First-principles data

formula, space group, functional, remark, result
tetragonal Nb13 Ti4, I4/m, PBEsol, -, unit cell volume (34 atoms) 587.9 Å³
monoclinic Br2 Nb1 Se2, C2/m, PBE+D3(BJ), -, unit cell volume 502.6 Å³; number of formula units Z 4
orthorhombic Ir2 Si2 Sr1, Fmmm, PBEsol, doubtful: it relaxed to a cell whose proportions differ from the given one's by over 8%, cell volume (20 atoms) 348.9 Å³; volume per atom 17.44 Å³
tetragonal In5 Ir1, I4/mcm, PBEsol, -, volume of the conventional unit cell 532.0 Å³; number of formula units Z 4
cavoite (CaV3O7), -, r2SCAN, -, cell volume V (44 atoms) 572.4 Å³
trigonal Nb2 S8 Ta1 W1, P3m1, r2SCAN+D3(BJ), -, conventional cell volume 229.3 Å³; number of formula units Z 1
rhombohedral Cd3 Mg2 S5, R-3m, r2SCAN, -, unit-cell volume (hexagonal axes) 578.0 Å³; number of formula units Z 3
HfYB4, Pmmm, PBEsol, -, unit cell volume 64.26 Å³; number of formula units Z 1
tetragonal YNbO4 (yttrium niobate), I4_1/amd, r2SCAN, -, unit cell volume 349.7 Å³; number of atoms in the cell 24
orthorhombic Al2 Pb1 Pt1 Sr1, Fmm2, HSE06, -, volume of the unit cell (20 atoms) 457.8 Å³
tetragonal Ba1 Fe1 La2 O5, P4/mbm, PBE+U, -, unit cell volume (Z = 2) 286.4 Å³
trigonal MgSiN2 (magnesium silicon nitride), P3m1, PET-OMAD-S (machine-learned potential), -, volume of the conventional unit cell 43.56 Å³; number of atoms in the cell 4
tetragonal Hf3 O8 Zr1, P-4m2, PBE, -, cell volume V 135.6 Å³; number of formula units Z 1
MoCo4Al3, P4/mmm, HSE06, -, cell volume V 97.62 Å³; number of formula units Z 1
hexagonal In2 Rb1 Se4 Tl1, P-6m2, r2SCAN, -, volume of the conventional unit cell 224.1 Å³; number of formula units Z 1
TaWO4, Cmmm, PBEsol, -, cell volume V (12 atoms) 135.6 Å³
orthorhombic Co3 Ge5 Sc2, Cmc2_1, r2SCAN, -, unit cell volume 590.0 Å³; number of atoms in the cell 40; volume per atom 14.75 Å³
Ruddlesden–Popper Sr3V2O7, I4/mmm, PBE+U, -, cell volume (Z = 2) 314.6 Å³
orthorhombic Cr2 Ge6 Ti1, C222, PBE, -, cell volume 267.7 Å³; number of formula units Z 2; volume per atom 14.87 Å³
rhombohedral Co2 Ge3 Pt5 Si5, R3m, PBEsol, -, "unit cell volume (hexagonal axes, 45 atoms) 712.3 Å³"
hexagonal Ag2 Ca1 Ga3, P6/mmm, HSE12+SOC, -, conventional cell volume (6 atoms) 117.2 Å³
orthorhombic C1 Hf1 Nb1, Fmmm, PET-OMat-S (machine-learned potential), -, volume of the unit cell (24 atoms) 334.6 Å³
Zn5S4Te, I-4m2, Stillinger-Weber (force field), -, unit-cell volume 433.6 Å³; number of formula units Z 2
tetragonal Au1 In8, I4/mmm, r2SCAN, -, unit cell volume (18 atoms) 448.0 Å³